MACE-MPA-0 (machine-learned potential) gives 8H-SiC a unit cell volume of 169.0 Å³ and a number of atoms in the cell of 16.
DFT-r2SCAN predicts that Lu2Mn3Ru (P63/mmc) has a unit cell volume of 211.8 Å³ and a number of atoms in the cell of 12.
r²SCAN+rVV10 gives orthorhombic MgGdRbTe₃ (Cmcm) a unit cell volume of 856.1 Å³ and a number of formula units Z of 4.
DFT-PBEsol gives orthorhombic MoWGeSi₃ (Amm2) a unit cell volume of 164.7 Å³, a number of formula units Z of 2 and a volume per atom of 13.72 Å³.
DFT-PBEsol predicts that Zr6Sc2Si (Immm) has a unit cell volume (18 atoms) of 379.0 Å³.
DFT-PBE predicts that rhombohedral CrCoNaF₆ (R3) has a unit cell volume (hexagonal axes) of 351.8 Å³ and a number of atoms in the cell of 27.
DFT-HSE06 gives MgLa2 (P4/mmm) a unit cell volume (6 atoms) of 205.1 Å³.
r²SCAN-L gives orthorhombic Ga₂SiSe (Aem2) a unit cell volume of 747.9 Å³ and a number of atoms in the cell of 32.
DFT-r2SCAN predicts that PbGe4S2Se3 (R3m) has a unit cell volume (hexagonal axes) of 711.0 Å³ and a number of formula units Z of 3.
DFT-r2SCAN predicts that tetragonal AuPd₆Rh (P4/mmm) has a unit cell volume (Z = 1) of 121.5 Å³.
SevenNet-0 (machine-learned potential) gives trigonal GaAgCaSb₂ (P3m1) a unit cell volume (5 atoms) of 139.1 Å³.
DFT-r2SCAN predicts that monoclinic Mn₂YH (C2) has a unit cell volume of 247.0 Å³ and a number of atoms in the cell of 16.
PET-MAD-S 1.6 (machine-learned potential) predicts that orthorhombic Ca₃PSb (Pmm2) has a unit cell volume (Z = 1) of 172.4 Å³.
DFT (LDA) predicts that tetragonal ZnBi₂O₆ (P4₂/mnm) has a unit cell volume of 224.3 Å³ and a number of atoms in the cell of 18.
PW91 predicts that tetragonal ZrHfSe₄ (P4̄m2) has a unit cell volume of 144.6 Å³, a number of formula units Z of 1 and a volume per atom of 24.10 Å³.
MACE-MPA-0 (machine-learned potential) gives monoclinic Ti₂GeO₆ (C2) a unit cell volume (18 atoms) of 327.3 Å³ and a volume per atom of 18.18 Å³.
PET-OMat-S (machine-learned potential) gives RbBiSe2 (R-3m) a unit cell volume (hexagonal axes) of 396.5 Å³, a number of formula units Z of 3 and a volume per atom of 33.04 Å³.
DFT-r2SCAN gives orthorhombic In₂Sc₃LuF₁₄ (Imm2) a unit cell volume (Z = 2) of 595.2 Å³ and a volume per atom of 14.88 Å³.
DFT-r2SCAN gives Na2Ni12As7 (P-6) a unit cell volume of 280.6 Å³, a number of atoms in the cell of 21 and a volume per atom of 13.36 Å³.
r²SCAN+rVV10 gives monoclinic Ti₂Tl₆O₆S (P2₁/m) a unit cell volume of 642.6 Å³ and a number of formula units Z of 2.
DFT-r2SCAN gives orthorhombic Mn₂Sc₃Si₃ (Cmcm) a unit cell volume of 541.4 Å³, a number of formula units Z of 4 and a volume per atom of 16.92 Å³.
DFT-PBEsol gives orthorhombic NiFe₃ (Cmmm) a unit cell volume of 87.67 Å³ and a number of atoms in the cell of 8.
DFT-PBEsol predicts that Ta2RuCoSi2 (R-3m) has a unit cell volume (hexagonal axes, 18 atoms) of 287.0 Å³ and a volume per atom of 15.95 Å³.
r²SCAN+D3 predicts that monoclinic Pb₄B₂O₁₀S (P2₁/c) has a unit cell volume (Z = 4) of 984.0 Å³ and a volume per atom of 14.47 Å³.
rMS-RPBEl predicts that hexagonal Al₂Pt₃Ca (P6/mmm) has a unit cell volume (Z = 1) of 106.1 Å³.
HSEsol gives orthorhombic NaB₁₅ (Imma) a unit cell volume (Z = 4) of 496.0 Å³ and a volume per atom of 7.750 Å³.
DFT-r2SCAN gives trigonal MoTaSn₁₆Zr₆O₄₈ (P3̄1m) a unit cell volume of 873.4 Å³ and a number of atoms in the cell of 72.
DFT-PBEsol predicts that orthorhombic Pt₂Ir₂Ca₄C₃N (Fmmm) has a unit cell volume (48 atoms) of 808.0 Å³.
DFT-r2SCAN predicts that triclinic ordered Zn₀.₅Cd₀.₅SnP₁.₅As₀.₅ (P1) has a unit cell volume of 197.4 Å³, a number of atoms in the cell of 8 and a volume per atom of 24.67 Å³.
DFT-r2SCAN predicts that rhombohedral NbLaCa₂O₆ (R3) has a unit cell volume (hexagonal axes) of 431.6 Å³ and a number of atoms in the cell of 30.
PBE+D3(BJ) gives CdS (P-6m2) a unit cell volume (2 atoms) of 40.85 Å³ and a volume per atom of 20.42 Å³.
DFT-r2SCAN predicts that monoclinic KCsP₄O₁₁ (C2) has a unit cell volume (Z = 2) of 668.4 Å³.